First-principles data

Within PET-OMAD-S (machine-learned potential), MgCd3S2Te2 (R3m, no. 160) is found to have a cell volume (hexagonal axes) of 691.5 Å³ and a number of atoms in the cell of 24.

Within DFT-PBEsol, MgMnBi2S4Cl2 (C2/m, no. 12) (remark: not the ground state) is found to have a cell volume of 436.4 Å³ and a number of atoms in the cell of 20.

La4SeSO12 (C2, no. 5) was studied in DFT-PBEsol, where its conventional cell volume (Z = 2) equals 497.2 Å³.

Within SevenNet-l3i5 (machine-learned potential), intermetallic MgMn2Pt9 (P4/mmm, no. 123) is found to have a unit cell volume (12 atoms) of 184.2 Å³.